First-principles data

LiTa2 (space group P2_1/m) | hybrid DFT (HSE06) | conventional cell volume (Z = 2): 108.0 Å³ | volume per atom: 18.00 Å³
K2Na4Zn2O5 (space group P42/mnm) | r²SCAN+rVV10 | conventional cell volume (Z = 2): 410.0 Å³